{"compound": "Mg3P2", "space_group": "Ia-3", "system": "interstitial P", "method": "r2SCAN with HSE06 band edges", "remark": "further charges may be stable", "number of unpaired electrons per defect of charge +3": 0.00, "number of unpaired electrons per defect of charge 0": 1, "number of unpaired electrons per defect of charge -1": 0.00}
{"compound": "ScTi2Cu4", "space_group": "I4/mmm", "method": "r²SCAN", "maximum ρλ over the transport axes [×10⁻¹⁶ Ω m²]": 24.0}
{"compound": "rhombohedral BiI3", "method": "HSE06 + SOC", "σaa/τ at zero doping and T = 900 K [×10¹⁸ per Ω m s]": 0.00022, "undoped electrical conductivity over relaxation time along the c axis at 900 K [×10¹⁸ per Ω m s]": 7.3e-05}
{"compound": "magnesium manganese scandium sulfide Mg2Mn3ScS8", "space_group": "C2/m", "method": "HSE06", "calculated minimum direct band gap [eV]": 0.21}
{"compound": "ordered Ba0.6Ca0.4", "space_group": "Cmcm", "method": "r²SCAN", "shear modulus μ [GPa]": 7.2, "Young's modulus of elasticity [GPa]": 17.7, "Poisson's ratio σ": 0.23, "density ρ [g/cm3]": 2.90, "inverse volume compressibility [GPa]": 10.7, "A^U": 0.27}
{"compound": "Ca3ZrZn4", "space_group": "P4/mmm", "method": "r²SCAN", "average Bader volume per Ca atom [Å³]": 15.1, "average Bader volume per Zr atom [Å³]": 18.1, "average Bader volume per Zn atom [Å³]": 29.1}
{"compound": "strontium copper oxide SrCu2O3", "space_group": "Cmmm", "method": "derived from displacements and Berry phases for the dielectric response (r2SCAN+U)", "frequency of the softest polar mode [cm⁻¹]": 122}
{"compound": "Pd2As", "space_group": "Cmc21", "method": "r²SCAN", "C44 [GPa]": 31.8, "C55 [GPa]": 55.0, "C66 [GPa]": 24.3}
{"compound": "bismuth tin telluride Bi4SnTe7", "space_group": "P-3m1", "system": "temperature: 300 K", "method": "r2SCAN+rVV10", "lattice thermal conductivity κL [W m⁻¹ K⁻¹]": 1.3, "isotopically pure lattice thermal conductivity [W m⁻¹ K⁻¹]": 1.3, "lattice thermal conductivity at a crystallite size of 100 nm [W m⁻¹ K⁻¹]": 0.99, "lattice component of thermal diffusivity [mm²/s]": 1.1, "volumetric heat capacity at constant volume [MJ/(m³ K)]": 1.19, "heat-capacity-weighted anharmonic linewidth-to-frequency ratio in percent": 2.5}
{"compound": "RuMo2S4", "space_group": "P-1", "method": "r²SCAN", "number of 4d electrons per ruthenium atom in filled states": 6.9, "occupied Ru 4d band center relative to the valence band maximum [eV]": -3.19, "number of 4d electrons per molybdenum atom in filled states": 5.1, "occupied Mo 4d band center relative to the valence band maximum [eV]": -3.15, "number of 3p electrons per sulfur atom in filled states": 4.4, "occupied S 3p band center relative to the valence band maximum [eV]": -3.62}
{"compound": "barium manganese oxide Ba9Mn7O21", "space_group": "R-3c", "system": "temperature: 300", "method": "Boltzmann equation in r2SCAN", "average phonon broadening relative to mode frequency at 300 K from the BTE with the r2SCAN functional [%]": 3.07, "off-diagonal share of the lattice thermal conductivity at 300 K from r2SCAN Boltzmann transport [%]": 24.60}
{"compound": "Mg2GeSi2O8 (001)", "space_group": "C2/m", "system": "film 22.9 angstroms in thickness", "method": "optB88-vdW", "surface electron affinity (EA) [eV]": 4.25}
{"compound": "lanthanum vanadium germanide LaV2Ge2", "space_group": "I4/mmm", "method": "r²SCAN", "remark": "With all its spins parallel, the crystal lies 58 meV per spin above this order in r2SCAN, which is far less than in the model. So its spins don't follow the model, and none of these values can be relied on", "mean atomic spin moment of vanadium including its induced spin density [μ_B]": 1.36}
{"compound": "intermetallic HfTa2Sn", "space_group": "P2_1/m", "method": "r²SCAN", "bare conduction-electron plasma energy Ep [eV]": 3.85, "smallest principal Drude plasma energy ħω_p [eV]": 2.46, "energy of the lowest plasmon mode [eV]": 19.24, "solar absorptance αs (opaque) [%]": 45, "daylight transmittance of a 10 nm film [%]": 24, "spectral width of the hyperbolic regime [eV]": 0.00}
{"compound": "Ba3LaIr2O9", "space_group": "C2/c", "method": "r²SCAN", "minimum Ir–O interatomic distance [Å]": 1.94, "minimum La–O interatomic distance [Å]": 2.33, "minimum Ba–O interatomic distance [Å]": 2.76}
{"compound": "C3H19NNa2O12P2", "space_group": "P-1", "method": "r2SCAN+rVV10", "hole effective mass along a direction 3° from [011] [mₑ]": 6.2, "effective mass of holes at 3° to the bc-plane normal [mₑ]": 21}
{"compound": "C8H7Cl4N2O2", "space_group": "P21/m", "method": "r2SCAN+rVV10", "CIELAB lightness": 42, "CIELAB a*": -3, "CIE b*": -7, "CIELAB chroma C*": 8}
{"compound": "tungsten iron boride W2FeB2", "space_group": "P4/mbm", "system": "selenium at the boron position (Se_B), 1-in-12 replacement", "method": "r²SCAN", "lattice parameter a [Å]": 5.797, "lattice constant c [Å]": 3.220, "average nearest-neighbor distance at the doped site [Å]": 2.219, "volumetric strain based on volume per atom [%]": 3.560}
{"compound": "intermetallic La4AgAl3", "space_group": "P4/mmm", "method": "r²SCAN", "spectral width of the hyperbolic regime [eV]": 0.00, "mean interband ε″ (800–2500 nm)": 36}
{"compound": "niobium palladium telluride Nb2PdTe6", "space_group": "C2/m", "method": "r2SCAN+rVV10", "reflectance dip wavelength [nm]": 500, "reflectance at the dip minimum [%]": 40}
{"compound": "BN(110) (F-43m)/CaB2O4(101) (Pbcn)", "method": "r2SCAN+rVV10 with HSE06 band edges", "valence band offset Ev(BN) − Ev(CaB2O4) [eV]": 1.01, "conduction band offset Ec(BN) − Ec(CaB2O4) [eV]": -0.42}
{"compound": "lithium thallium plutonium chloride LiTlPuCl5", "space_group": "C2/c", "method": "r2SCAN+rVV10", "E_above_hull [meV atom⁻¹]": 76, "cohesive energy per atom [eV atom⁻¹]": 3.82, "density ρ [g/cm3]": 4.48, "formation energy with SOC [eV atom⁻¹]": -1.999}
{"compound": "calcium aluminum sulfide CaAl4S7", "space_group": "Pmn2_1", "system": "vacant sulfur site (Va_S), site multiplicity 4, Wyckoff letter b, coordinates 0.12, 0.31, 0.31", "method": "DD-RSH-CAM", "remark": "further charges may be stable", "(+2/0) CTL above the VBM [eV]": 2.19, "(+2/0) CTL below the CBM [eV]": 3.30, "(0/-2) CTL above the VBM [eV]": 4.60, "(0/-2) CTL below the CBM [eV]": 0.89}
{"compound": "lanthanum palladium aluminum silicide La2Pd3Al4Si", "space_group": "P-4m2", "method": "r²SCAN", "plasma energy ħω_p [eV]": 3.93, "vF,rms [×10⁵ m/s]": 4.41, "ρ0λ product [×10⁻¹⁶ Ω m²]": 15.4, "minimum plasma frequency [eV]": 2.08, "largest principal value of ωp [eV]": 4.58, "ρλ product along the best axis [×10⁻¹⁶ Ω m²]": 11.6}